crystal & space group & functional & remark & result \\
\hline
VW2Pd12 & I4/m & BEEF-vdW & - & unit-cell volume 459.7 Å³; number of formula units Z 2 \\
strontium lanthanum gallate (SrLaGaO4) & I4mm & DFT-PBE & - & unit cell volume 193.5 Å³; number of atoms in the cell 14 \\
Nb3Pd & Pm-3n & DFT-PBEsol & - & unit cell volume 135.1 Å³; number of formula units Z 2 \\
KSmGeSe4 & P21 & DFT-PBE & - & cell volume (Z = 2) 426.9 Å³ \\
PtNiO2 & R-3m & PET-OMat-S (machine-learned potential) & not the ground state & cell volume V (hexagonal axes, 12 atoms) 134.9 Å³ \\
WAl2B2 & Imm2 & PET-OMat-S (machine-learned potential) & - & unit cell volume 127.0 Å³; number of formula units Z 2 \\
MgBeTe2 & Pna21 & r2SCAN+rVV10 & - & conventional cell volume 439.7 Å³; number of atoms in the cell 16 \\
NaMgFe(SO4)3 & R3c & r2SCAN+U & - & unit cell volume (hexagonal axes, Z = 6) 1382 Å³ \\